Calculated properties

Calculations on CuPt-ordered GaAs0.5P0.5 (temperature: 300) with DFT-PBEsol yield a lattice thermal conductivity in its best direction at 300 K by the Boltzmann equation in PBEsol of 37.33 W/(m K), a mean lattice thermal conductivity with one isotope of each element at 300 K by the Boltzmann equation in PBEsol of 37.03 W/(m K), a share of the heat-carrying phonons' scattering that is by four-phonon collisions at 300 K by the Boltzmann equation in PBEsol of 10.0 %, a free path beyond which half of the heat is carried at 300 K by the Boltzmann equation in PBEsol of 343.8 nm, a lattice thermal conductivity along a at 300 K by the Boltzmann equation in PBEsol of 37.33 W/(m K) and a lattice thermal conductivity along b at 300 K by the Boltzmann equation in PBEsol of 37.33 W/(m K). Experimentally, GaAs0.5P0.5 (alloy, F-43m) has a thermal conductivity of 0.14 W/(cm K), or 14 W/(m K) (polycrystal, 273 K, Te-, Se- or Si-doped, n = 2-4e18 cm-3).